r2SCAN + spin-orbit coupling run on Sc2TaMn5B2 in P4/mbm finished: μ₀M_spin = 0.86 T
SevenNet-l3i5 (machine-learned potential) run on ordered CdS₀.₅Te₀.₅ in R3m, R3m-ordered, unlike-pair fraction 12% finished: E_f = -0.5 eV atom⁻¹
HISS run on CsKTl₂Pb₂ in P4mm finished: V/N = 40 Å³/atom
r2SCAN+rVV10 run on C₁₇H₁₄CoN₂O₄ in P1̄ finished: minimum hydrogen–carbon bond distance d_min = 1.08 Å, minimum carbon–oxygen bond distance d_min = 1.26 Å, minimum nitrogen–carbon bond distance d_min = 1.33 Å, smallest carbon–carbon separation d_min = 1.36 Å, minimum nitrogen–cobalt bond distance d_min = 2.07 Å
HSE06 run on YAsTe in P4/nmm finished: E_f = -1.3 eV atom⁻¹
r2SCAN run on SrNiIrAs₂ in I4̄m2 finished: elastic shear modulus = 31.0 GPa, modulus of elasticity in tension = 82.9 GPa, Poisson's coefficient ν = 0.34, theoretical density = 8.36 g/cm^3, bulk modulus = 82.3 GPa, universal anisotropy index A^U = 0.66
HSE06 run on K₆Pt₃Ge₂C₁₆N₁₈ in P1, short dopant–dopant distance finished: theoretical largest gap near EF = 3.835 eV, theoretical energy gap between occupied and unoccupied states = 3.835 eV, energy of the pair relative to the two isolated defects = 0.018 eV
PBE0 run on Sb₂S₇ in P1̄, -3% biaxial strain in (001), no Poisson relaxation finished: theoretical Eg = 2.6 eV
r2SCAN shifted to the HSE06 gap run on CsK₂CuO₂ in I4/mmm finished: photon energy hν at the 1 per micron onset of direct absorption = 3.25 eV, theoretical absorption onset relative to the band gap = 0.32 eV, photon energy hν at the 10 per micron onset of direct absorption = 4.35 eV, direct-transition absorption coefficient α(589 nm) = 0.00 per μm, photovoltaic efficiency limit of a 0.5 μm film from direct optical transitions = 2.4 %
r2SCAN+rVV10 run on Sr3Pb2SnSe6 in C2/m finished: theoretical Eg = 1.6 eV
r2SCAN with HSE06 band edges run on CsLiCN₂ in P2/c, v_Cs (remark: further charges may be stable) finished: ZPL energy for electron capture by the 0 charge state = 3.28 eV, Franck–Condon shift for electron capture at charge 0 = 0.81 eV, mean phonon energy Eph for capture of an electron by the 0 charge state = 59 meV, Huang–Rhys factor (lower bound) for electron capture in the 0 charge state = 13.7, classical barrier height Eb for radiationless electron capture at defect charge 0 = 1.91 eV, vertical emission energy for radiative electron capture by the 0 state = 2.48 eV
r2SCAN run on ScHf₃Ga₁₂ in P4mm finished: absorptive part ε2 of the interband dielectric function averaged from 800 to 2500 nm = 32